At the hybrid DFT (HSE06) level, HfNF (space group P4/nmm) shows a magnetic moment of 0.00 μB per formula unit.

According to DFT-PBE, beta-trilithium vanadate has a magnetic moment of 0.00 μB per formula unit.

According to DFT-PBE, half-Heusler TiPtSn (space group F-43m) has a magnetic moment of 0.00 μB per formula unit.

At the r2SCAN+D3 level, Ce$_6$Si$_4$S$_{17}$ (space group P$\bar{1}$) shows a magnetic moment of 2.00 μB per formula unit.

According to r2SCAN+rVV10, β-lutetium orthoborate has a magnetic moment of 0.00 μB per formula unit.

At the r2SCAN0 level, K$_3$Sc(BO$_3$)$_2$ (space group P$\bar{3}$m1) shows a magnetic moment of 0.00 μB per formula unit.

According to r2SCAN+rVV10, Ta$_2$VSnSe$_8$ (space group P3m1) (remark: another spin order may be lower) has a magnetic moment of 1.16 μB per formula unit.

At the DFT-PBE level, Er3NiPd2Sn3 (space group P-62m) (remark: 4f moments left out) shows a magnetic moment of 0.00 μB per formula unit.

According to DFT (r2SCAN), Tl2ScS2Cl (space group P21/m) has a magnetic moment of 0.00 μB per formula unit.

At the HSEsol level, Hf2CrN3 (space group I4/mmm) (remark: another spin order may be lower) shows a magnetic moment of 2.93 μB per formula unit.

According to DFT (r2SCAN), CoNiP (space group P4/nmm) has a magnetic moment of 0.00 μB per formula unit.

According to DFT (r2SCAN), VSi$_4$C$_5$ (space group R3m) (remark: another spin order may be lower) has a magnetic moment of 0.98 μB per formula unit.

According to DFT-PBEsol, VMn$_2$ (space group I4/mmm) has a magnetic moment of 0.00 μB per formula unit.

According to PBE+rVV10L, D022 VPd$_3$ has a magnetic moment of 0.45 μB per formula unit.

At the r2SCAN+rVV10 level, Mg$_2$In$_2$Se$_5$ (space group C2) shows a magnetic moment of 0.00 μB per formula unit.

At the r2SCAN+rVV10 level, Pt$_5$HgAs (space group P4/mmm) shows a magnetic moment of 0.00 μB per formula unit.